DFT results

BN (F-43m) by r2SCAN+rVV10 → unit cell volume (Z = 4) 46.92 Å³
Mg6SeS5 (P31m) by PET-MAD-S 1.6 (machine-learned potential) → volume of the conventional unit cell 279.4 Å³, number of atoms in the cell 12, volume per atom 23.29 Å³
wurtz-kesterite SnZnLi2Se4 by GGA-PBE → volume of the conventional unit cell 409.4 Å³, number of atoms in the cell 16, volume per atom 25.59 Å³
TiMo3S2Se6 (P3m1) by r2SCAN+D3(BJ) → unit cell volume 241.4 Å³, number of formula units Z 1
HfCo3C2 (P6/mmm) by GGA-PBE → unit cell volume 58.69 Å³, number of atoms in the cell 6, volume per atom 9.781 Å³
RhLa2 (P-3m1) by GGA-PBEsol → cell volume 95.38 Å³, number of atoms in the cell 3, volume per atom 31.79 Å³
ordered Cs0.5Na0.5GeBr3 (Pm) by GGA-PBEsol → unit-cell volume 333.5 Å³, number of atoms in the cell 10
AlGa3BSb5 (R3m) by LDA → conventional cell volume (hexagonal axes) 775.0 Å³, number of atoms in the cell 30